First-principles data

* hexagonal intermetallic YCuPb (P6_3mc): r2SCAN unit-cell volume 134.4 Å³, number of formula units Z 2
* Ti5TaAl2C4 (P3m1): HSE12s cell volume V (12 atoms) 150.3 Å³
* YPt4Al4 (P63/mmc): r2SCAN cell volume (Z = 2) 309.2 Å³
* orthorhombic Rb2Ag2ZrS4 (rubidium silver zirconium sulfide) (C222): r2SCAN+rVV10 unit cell volume 484.4 Å³, number of formula units Z 2
* tetragonal intermetallic MoPt (P4/mmm): PBEsol volume of the unit cell 29.79 Å³, number of formula units Z 1
* hexagonal TaTiSi (tantalum titanium silicide) (P-62m): PET-OMat-S (machine-learned potential) cell volume V (9 atoms) 142.3 Å³
* Sn3TeS3Se2 (P3m1): rVV10 cell volume V 236.4 Å³, number of atoms in the cell 9
* minrecordite (CaZnC2O6): PBE+D3(BJ) unit-cell volume (hexagonal axes, 30 atoms) 327.7 Å³